Q: What does PBE give for HgCr2S4 (space group Fd-3m)?
A: The total magnetic moment is 5.99 μB per formula unit.

Q: What does r²SCAN give for Mn4 O8 Tl1 (space group Cm, #8) (remark: the magnetic order is undecided)?
A: The total magnetic moment is 1.00 μB per formula unit.

Q: What does r²SCAN give for K4 Mg2 Si4 Ti1 Zr1 (space group P-42m, #111)?
A: The total spin moment is 0.00 μB per formula unit.

Task: estimate the PBEsol result for ScPdCoGa (space group F-43m) (remark: not the ground state).
Answer: magnetic moment per formula unit 0.80 μB

Q: What does r²SCAN give for sodium technetate(VII) (NaTcO₄) (space group Fd-3m, #227)?
A: The total spin moment is 0.00 μB per formula unit.

Task: estimate the r²SCAN+rVV10 result for Eu2 O1 Rb2 Te2 (space group I4/mmm, #139) (remark: the magnetic order is undecided).
Answer: net moment 14.0 μB/formula unit

Q: What does r²SCAN give for Cr2 O6 Re1 (space group P4₂/mnm, #136)?
A: The magnetic moment per formula unit is 7.00 μB.

Q: What does HSE06 give for Ba3 Mo2 O9 (space group Cm, #8)?
A: The net moment m per formula unit is 0.00 Bohr magnetons.

Task: estimate the r²SCAN result for Mg11 O14 Ti3 (space group R3, #146).
Answer: net moment per formula unit 0.00 μB

Q: What does r²SCAN+rVV10 give for As1 Fe1 Sn1 (space group P2₁/m, #11)?
A: The magnetic moment is 0.00 μB per formula unit.

Q: What does r²SCAN give for Ti2NiB2 (space group Cmmm) (remark: the magnetic order is undecided)?
A: The magnetic moment per formula unit is 0.00 μB.

Q: What does r²SCAN give for Ga3 Li2 Ni2 (space group C2/m, #12)?
A: The total spin moment per formula unit is 0.00 μB.

Q: What does rev-vdW-DF2 give for Bi1 O2 Pb2 (space group C2/m, #12)?
A: The magnetic moment per formula unit is 0.00 μB.

Task: estimate the LDA result for Fe2 Mn1 Zn4 (space group R-3m, #166) (remark: another spin order may be lower).
Answer: magnetic moment 5.98 μB per formula unit

Q: What does r²SCAN give for Co1 Fe4 Pd3 (space group P4/mmm, #123) (remark: another spin order may be lower)?
A: The total magnetic moment is 15.32 μB per formula unit.

Task: estimate the r²SCAN result for disilicon trioxide (Si₂O₃) (space group R-3c, #167).
Answer: magnetic moment 0.00 μB/formula unit

Q: What does r²SCAN+rVV10 give for Ba2HgPdO4 (space group P4/mmm)?
A: The net magnetic moment is 0.00 μB per formula unit.

Q: What does r²SCAN+U give for F12 Ni1 Rb2 Rh3 (space group R-3m, #166)?
A: The magnetic moment is 1.00 μB/formula unit.

Task: estimate the r²SCAN+U result for FeAsO3 (space group C2/m).
Answer: magnetic moment 0.00 μB/formula unit

Task: estimate the r²SCAN+U result for Cu1 Mn7 O40 Si16 (space group P1, #1).
Answer: net moment 4.00 μB/formula unit

Q: What does r²SCAN give for NbFe (space group Pm-3m)?
A: The magnetic moment is 1.09 μB per formula unit.

Task: estimate the r²SCAN+rVV10 result for Cl2 Pt4 Sb4 Sr5 (space group R-3m, #166).
Answer: total spin moment per formula unit 0.00 μB

Q: What does rev-vdW-DF2 give for Ga2 Se2 Te1 (space group I4₁md, #109)?
A: The magnetic moment per formula unit is 0.00 μB.

Q: What does PBE give for Li3Hg (space group Fm-3m)?
A: The total spin moment is 0.00 μB per formula unit.

Task: estimate the HSEsol result for Mg1 S2 (space group P-42₁m, #113).
Answer: magnetic moment per formula unit 0.00 μB

Q: What does PBEsol give for Co1 Pd6 Pt1 (space group R-3m, #166) (remark: another spin order may be lower)?
A: The total magnetic moment is 2.96 μB per formula unit.

Task: estimate the optB88-vdW result for Ir1 O6 Rh1 Sr1 (space group P312, #149) (remark: other calculations of this phase find no net moment).
Answer: net magnetic moment 1.83 μB/formula unit

Q: What does PBE+U give for Mn1 O3 Rb2 Sn1 (space group Pnma, #62)?
A: The net moment m per formula unit is 0.00 Bohr magnetons.

Task: estimate the r²SCAN result for K1 La4 O4 Te3 Tl1 (space group Cmmm, #65).
Answer: total spin moment per formula unit 0.00 μB

Q: What does r²SCAN give for In1 Lu2 N3 (space group P-3m1, #164)?
A: The magnetic moment is 0.00 μB/formula unit.

Q: What does r²SCAN+SOC give for As1 Fe5 (space group Cmmm, #65)?
A: The magnetic moment is 12.55 μB per formula unit.

Task: estimate the r²SCAN result for Co2 Li3 O6 Ru1 (space group C2/m, #12).
Answer: total spin moment per formula unit 0.00 μB